Simulation summary

| Formula | Space group | Case | Theory | Remark | Result |
|---|---|---|---|---|---|
| Na₆CaLaTe₂ | P4/nmm, tetragonal | - | r2SCAN, from the Fermi surface | - | mean free-carrier plasma frequency ωpl 2.68 eV |
| Y₆PtAs₂Se₃ | C2/m, monoclinic | - | DFT-r2SCAN | - | absorption cross section per unit volume of a small sphere in water from 400 to 700 nm 14 μm²/μm³; absorption cross section per unit volume of a small sphere in water from 700 to 1350 nm 15 μm²/μm³ |
| Rb₃NaPu₂Se₆ | C2/m, monoclinic | - | r2SCAN+rVV10 | - | E above hull 0.0 meV per atom; cohesive energy of the solid 3.85 eV/atom; volumetric mass density 5.56 g cm⁻³; ΔEf with SOC -1.596 eV/atom |
| BaRhAgSb2 | P4/nmm | - | r2SCAN+rVV10 | - | g(EF) 0.38 per eV per atom |
| hexagonal Ge2Bi2Te5 | P-3m1 | - | rVV10 | - | computed lowest direct bandgap 0.563 eV |
| EuYRh₂B₂N₂ | P4mm, tetragonal | - | DFT-r2SCAN | - | average Bader volume per Eu atom 16.3 Å3; average Bader volume per Y atom 14.0 Å3; average Bader volume per Rh atom 16.1 Å3; average Bader volume per B atom 5.4 Å3; average Bader volume per N atom 15.6 Å3 |
| Eu₇H₁₂Cl₂ | P6̄, hexagonal | - | DFT-r2SCAN | - | electron band mass 1.80 m_e |
| Zr₂Ti₂BiAs | I4mm, tetragonal | - | DFT-r2SCAN | - | number of electrons in occupied 6p states per Bi atom 3.6; occupied Bi 6p band centre relative to EF -3.90 eV; number of electrons in occupied 4s states per As atom 1.5; occupied As 4s band centre relative to EF -12.09 eV; number of electrons in occupied 4p states per As atom 3.8; occupied As 4p band centre relative to EF -4.28 eV |
| SrMgGe | Pnma, orthorhombic | 300 K | DFT-r2SCAN | - | ω at 50% κph accumulation 59 cm⁻¹; ω at 90% κph accumulation 105 cm⁻¹ |
| YScCu2 | P4/mmm | - | DFT-r2SCAN | - | unscreened Drude plasma energy 5.11 eV; lowest unscreened intraband plasma energy over electric-field directions 4.99 eV; ħω of the lowest plasmon 12.51 eV; plasmonic figure of merit −ε′/ε″ at 633 nm 0.37; solar energy absorption of an opaque layer 40 %; luminous transmittance of a 10 nm thick film 49 % |
| Ba₂MnIrO₆ | Fm3̄m, cubic | - | r2SCAN+U | - | average Bader charge of Ba 1.60 e; average Bader charge of Mn 1.62 e; average Bader charge of Ir 2.21 e; average Bader charge of O -1.17 e |
| HfSc₃Co₂ | Fmm2, orthorhombic | - | DFT-HSE06 | - | electronic DOS in a window of about ±0.2 eV centered on the Fermi energy 0.705 states/eV per atom |
| Sc₂PtSn₂ | C2/m, monoclinic | - | DFT-HSE06 | - | computed band-gap energy 0.00 eV |
| CaRh₂Al₂ | P4/mbm, tetragonal | - | DFT-r2SCAN | - | average Bader charge of Ca 1.26 e; average Bader charge of Rh -2.23 e; average Bader charge of Al 1.60 e |
| MgCu₅Au₇ | Imm2, orthorhombic | - | DFT-r2SCAN | - | absorption cross section per unit volume of a small sphere in water from 400 to 700 nm 25 μm²/μm³; absorption cross section per unit volume of a small sphere in water from 700 to 1350 nm 2.2 μm²/μm³ |
| SrAgF₆ | P1̄, triclinic | - | DFT-r2SCAN | - | electron effective mass along an axis tilted 2 degrees from [101̄] 1.7 m_e; electron effective mass me* (19° off the b-axis) 10 m_e |
| Sc3Co7B2 | R-3m | - | DFT-r2SCAN | - | shear modulus G 69.3 GPa; modulus of elasticity 182 GPa; Poisson coefficient 0.31; volumetric mass density 6.58 g cm⁻³; B 163 GPa; universal anisotropy index (5G_V/GR + KV/KR − 6) 0.18 |
| Ta₂Mo₂O₁₁ | R3̄m, rhombohedral | - | GW (G₀W₀@r2SCAN) | - | computed lowest direct bandgap 4.58 eV; spectral weight of the quasiparticle peak at the VBM 0.74; Z(CBM) 0.80; computed fundamental gap including spin–orbit effects 4.43 eV; computed minimum direct band gap with spin-orbit coupling 4.45 eV |
| MnCoRuGa | F-43m | - | DFT-r2SCAN | - | lightness in the CIE L*a*b* color space 78; CIE 1976 a* coordinate 1; b* 0.00; chroma (C*ab) 1 |
| NiV₂Te₄ | C2/m, monoclinic | - | HSE12 | - | computed band-gap energy 0.00 eV |
| CoGaIO₆ | P3̄1c, trigonal | - | DFT-r2SCAN | - | average Bader charge of Co 1.50 e; average Bader charge of Ga 2.02 e; average Bader charge of I 3.59 e; average Bader charge of O -1.19 e |
| Ti₄FeZn | P4/mmm, tetragonal | neutral vacancy on the Ti sublattice (V_Ti) (13-fold site), 24-site supercell, all Δμ = 0 relative to the elemental phases | optB86b-vdW | doubtful: it includes the strain energy of another functional's geometry | E_f 3.52 eV |
| Fm-3m K2S(111) on P63/mmc MoSe2(0001) | - | - | r2SCAN+rVV10 with HSE06 band edges | - | valence-band offset (film minus the substrate) 0.611 eV; conduction-band offset (film minus the substrate) 2.57 eV |
| Zr₂PdAu | P4/mmm, tetragonal | - | DFT-r2SCAN | - | lightness in the CIE L*a*b* color space 82; CIE 1976 a* coordinate 5; b* 18; chroma (C*ab) 19 |